Formula & Symmetry & System & Method & Result \\
\hline
RbCuTe & P63/mmc & - & BEEF-vdW & second-order elastic constant C$_{13}$ 9.55 GPa; second-order elastic constant C$_{33}$ 36.08 GPa; second-order elastic constant C$_{44}$ 12.07 GPa; isotropic Poisson ratio (VRH) 0.237; speed of sound (longitudinal, polycrystalline) 3.215 km s⁻¹; aggregate shear-wave velocity V$_S$ 1.887 km s⁻¹ \\
cadmium zinc telluride Cd$_3$Zn$_2$Te$_5$ & No. 119 & - & PBEsol & second-order elastic constant C$_{13}$ 37.45 GPa; second-order elastic constant C$_{33}$ 59.49 GPa; second-order elastic constant C$_{44}$ 23.10 GPa; isotropic Poisson ratio (VRH) 0.329; speed of sound (longitudinal, polycrystalline) 3.403 km s⁻¹; aggregate shear-wave velocity V$_S$ 1.716 km s⁻¹ \\
Mo-Pt-Ag compound MoPt$_2$Ag & No. 123 & - & PBEsol & second-order elastic constant C$_{13}$ 170.7 GPa; second-order elastic constant C$_{33}$ 304.2 GPa; second-order elastic constant C$_{44}$ 97.42 GPa; isotropic Poisson ratio (VRH) 0.312; speed of sound (longitudinal, polycrystalline) 4.674 km s⁻¹; aggregate shear-wave velocity V$_S$ 2.442 km s⁻¹ \\
Ga5 P4 Sb1 & No. 82 & - & PBEsol & second-order elastic constant C$_{13}$ 53.98 GPa; second-order elastic constant C$_{33}$ 121.6 GPa; second-order elastic constant C$_{44}$ 60.26 GPa; isotropic Poisson ratio (VRH) 0.242; estimated Vickers hardness (empirical correlation) 7.197 GPa; speed of sound (longitudinal, polycrystalline) 5.525 km s⁻¹ \\
Pb4CdS2Se3 & R-3m & on the lattice of Pb4MgS2Se3 & r2SCAN & second-order elastic constant C$_{13}$ 47.47 GPa; second-order elastic constant C$_{33}$ 88.93 GPa; second-order elastic constant C$_{44}$ 34.02 GPa; isotropic Poisson ratio (VRH) 0.314; speed of sound (longitudinal, polycrystalline) 3.516 km s⁻¹; aggregate shear-wave velocity V$_S$ 1.830 km s⁻¹ \\
strontium tin telluride SrSn$_2$Te$_3$ & No. 164 & - & rev-vdW-DF2 & second-order elastic constant C$_{13}$ 29.95 GPa; second-order elastic constant C$_{33}$ 61.67 GPa; second-order elastic constant C$_{44}$ 38.31 GPa; isotropic Poisson ratio (VRH) 0.241; speed of sound (longitudinal, polycrystalline) 3.607 km s⁻¹; aggregate shear-wave velocity V$_S$ 2.107 km s⁻¹ \\
Ag3 F1 S1 & No. 146 & - & PBEsol+D3 & second-order elastic constant C$_{13}$ 62.30 GPa; second-order elastic constant C$_{33}$ 79.62 GPa; second-order elastic constant C$_{44}$ 10.29 GPa; isotropic Poisson ratio (VRH) 0.428; speed of sound (longitudinal, polycrystalline) 3.399 km s⁻¹; aggregate shear-wave velocity V$_S$ 1.202 km s⁻¹ \\
Ti-Cu-Al compound TiCuAl$_2$ & No. 123 & - & PBEsol & second-order elastic constant C$_{13}$ 90.17 GPa; second-order elastic constant C$_{33}$ 188.0 GPa; second-order elastic constant C$_{44}$ 102.8 GPa; isotropic Poisson ratio (VRH) 0.236; speed of sound (longitudinal, polycrystalline) 6.964 km s⁻¹; aggregate shear-wave velocity V$_S$ 4.094 km s⁻¹ \\